Computed values

Y2Ga3 (Fdd2) / r2SCAN / elastic modulus c44 51.3 GPa / elastic modulus c55 48.7 GPa / elastic modulus c66 40.8 GPa
barium palladium hydride (Ba2PdH4) (No. 62) / r2SCAN / elastic modulus c44 24.9 GPa / elastic modulus c55 20.3 GPa / elastic modulus c66 24.0 GPa
Ca3In4Al2 (C2/m) / r2SCAN / elastic modulus c44 32.1 GPa / elastic modulus c55 21.9 GPa / elastic modulus c66 37.2 GPa / elastic modulus c15 -19.1 GPa / elastic modulus c25 0.1 GPa / elastic modulus c35 -19.2 GPa
Sc5NS4 (No. 87) / r2SCAN / elastic modulus c16 10.2 GPa
chromium nitride (CrN) (No. 87) / r2SCAN / elastic modulus c16 7.4 GPa
manganese indium oxide (Mn5In3O12) (No. 1) / r2SCAN+U / elastic modulus c44 81.2 GPa / elastic modulus c55 72.0 GPa / elastic modulus c66 54.7 GPa / elastic modulus c14 2.4 GPa / elastic modulus c15 -21.7 GPa / elastic modulus c16 2.0 GPa
CsCl-type DyAl / r2SCAN / elastic modulus c11 87.2 GPa / elastic modulus c12 59.1 GPa / elastic modulus c44 73.8 GPa
cesium silver uranium telluride (CsAgUTe3) (No. 63) / r2SCAN+rVV10 / elastic modulus c44 12.6 GPa / elastic modulus c55 16.0 GPa / elastic modulus c66 15.7 GPa
Tl3BS3 (No. 11) / r2SCAN / elastic modulus c46 2.5 GPa
intermetallic Fe2Ni2Cu (No. 12) / r2SCAN / elastic modulus c44 117 GPa / elastic modulus c55 57.6 GPa / elastic modulus c66 112 GPa / elastic modulus c15 56.6 GPa / elastic modulus c25 -4.3 GPa / elastic modulus c35 -38.4 GPa
NbFe4Zn (F-43m) / r2SCAN / elastic modulus c11 257 GPa / elastic modulus c12 113 GPa / elastic modulus c44 106 GPa
calcium ruthenium tin nitride (Ca2RuSnN) (No. 123) / r2SCAN / elastic modulus c11 131 GPa / elastic modulus c12 5.9 GPa / elastic modulus c13 55.2 GPa / elastic modulus c33 276 GPa / elastic modulus c44 55.5 GPa